{"formula": "cubic YGaF₆", "sg": "Fm-3m", "xc": "DFT (PBEsol)", "Voigt–Reuss–Hill shear modulus [GPa]": 39.22, "VRH-averaged elastic modulus E [GPa]": 103.4, "second-order elastic constant C11 [GPa]": 238.3, "second-order elastic constant C12 [GPa]": 23.17, "second-order elastic constant C44 [GPa]": 16.79}
{"formula": "tetragonal ordered Mg₂Sn₀.₅Ge₀.₅", "sg": "P4/mmm", "xc": "DFT (PBEsol)", "Voigt–Reuss–Hill shear modulus [GPa]": 33.30, "VRH-averaged elastic modulus E [GPa]": 81.09, "ω_max(Γ) of the simulation cell [cm-1]": 310.2, "enthalpy of mixing ΔH_mix from the Fm-3m end members Mg₂Ge and Mg₂Sn [meV/atom]": 14.89, "Poisson's ratio (Voigt–Reuss–Hill average)": 0.217, "isotropic aggregate V_P [km s⁻¹]": 5.202}
{"formula": "cubic LuNbO₄ (lutetium niobate)", "sg": "F-43m", "xc": "DFT (PBEsol)", "Voigt–Reuss–Hill shear modulus [GPa]": 10.74, "VRH-averaged elastic modulus E [GPa]": 30.67, "second-order elastic constant C11 [GPa]": 80.66, "second-order elastic constant C12 [GPa]": 65.75, "second-order elastic constant C44 [GPa]": 13.72}
{"formula": "hexagonal ordered ScNiGe₀.₅Si₀.₅", "sg": "P-6m2", "xc": "r2SCAN meta-GGA", "Voigt–Reuss–Hill shear modulus [GPa]": 74.26, "VRH-averaged elastic modulus E [GPa]": 186.6, "second-order elastic constant C11 [GPa]": 277.6, "second-order elastic constant C12 [GPa]": 111.0, "second-order elastic constant C13 [GPa]": 78.98, "second-order elastic constant C33 [GPa]": 139.2}
{"formula": "cubic V₆InSb", "sg": "Pm-3", "xc": "PET-OMat-S (machine-learned potential)", "Voigt–Reuss–Hill shear modulus [GPa]": 27.33, "VRH-averaged elastic modulus E [GPa]": 77.20, "second-order elastic constant C11 [GPa]": 196.7, "second-order elastic constant C12 [GPa]": 121.4, "second-order elastic constant C44 [GPa]": 22.02, "Poisson's ratio (Voigt–Reuss–Hill average)": 0.412}
{"formula": "cubic CaH₂ (calcium hydride)", "sg": "Fm-3m", "xc": "DFT (PBEsol)", "Voigt–Reuss–Hill shear modulus [GPa]": 32.65, "VRH-averaged elastic modulus E [GPa]": 79.35, "second-order elastic constant C11 [GPa]": 94.97, "second-order elastic constant C12 [GPa]": 22.10, "second-order elastic constant C44 [GPa]": 30.35, "ω_max(Γ) of the simulation cell [cm-1]": 1084}
{"formula": "orthorhombic ZrSi₂CGe₂", "sg": "Imm2", "xc": "PET-MAD-S 1.6 (machine-learned potential)", "Voigt–Reuss–Hill shear modulus [GPa]": 34.33, "VRH-averaged elastic modulus E [GPa]": 92.03, "Poisson's ratio (Voigt–Reuss–Hill average)": 0.341, "isotropic aggregate V_P [km s⁻¹]": 5.627, "transverse sound velocity v_t of the polycrystalline aggregate [km s⁻¹]": 2.767, "θ_D from the mean sound velocity [K]": 347.9}
{"formula": "rhombohedral NaAgYInI₆", "sg": "R3", "xc": "PET-OMat-S (machine-learned potential)", "Voigt–Reuss–Hill shear modulus [GPa]": 3.94, "VRH-averaged elastic modulus E [GPa]": 10.84, "second-order elastic constant C11 [GPa]": 20.70, "second-order elastic constant C12 [GPa]": 12.17, "second-order elastic constant C13 [GPa]": 11.16, "second-order elastic constant C33 [GPa]": 20.01}
{"formula": "cubic Ba₃GeO₅", "sg": "P-43m", "xc": "DFT (PBEsol)", "Voigt–Reuss–Hill shear modulus [GPa]": 24.33, "VRH-averaged elastic modulus E [GPa]": 66.09, "second-order elastic constant C11 [GPa]": 101.2, "second-order elastic constant C12 [GPa]": 66.23, "second-order elastic constant C44 [GPa]": 30.37, "Poisson's ratio (Voigt–Reuss–Hill average)": 0.359}
{"formula": "hexagonal MgO (magnesium oxide)", "sg": "P6₃/m", "xc": "DFT (PBEsol)", "Voigt–Reuss–Hill shear modulus [GPa]": 34.38, "VRH-averaged elastic modulus E [GPa]": 92.11, "second-order elastic constant C11 [GPa]": 127.5, "second-order elastic constant C12 [GPa]": 60.08, "second-order elastic constant C13 [GPa]": 85.33, "expt.": "MgO (Fm-3m): Young's modulus 310 GPa (ceramic, 298 K); MgO (cubic, Fm-3m): shear modulus 130.3 GPa"}
{"formula": "CdZn7S5Se3", "sg": "P3m1", "xc": "PET-OMat-S (machine-learned potential)", "Voigt–Reuss–Hill shear modulus [GPa]": 28.32, "VRH-averaged elastic modulus E [GPa]": 73.55, "second-order elastic constant C11 [GPa]": 100.0, "second-order elastic constant C12 [GPa]": 44.62, "second-order elastic constant C13 [GPa]": 35.32, "second-order elastic constant C33 [GPa]": 117.9}
{"formula": "cubic LiInGe", "sg": "F-43m", "case": "on the lattice of LiInSn", "xc": "MACE-MPA-0 (machine-learned potential)", "Voigt–Reuss–Hill shear modulus [GPa]": 11.80, "VRH-averaged elastic modulus E [GPa]": 28.19, "second-order elastic constant C11 [GPa]": 30.90, "second-order elastic constant C12 [GPa]": 7.61, "second-order elastic constant C44 [GPa]": 11.90, "Poisson's ratio (Voigt–Reuss–Hill average)": 0.195}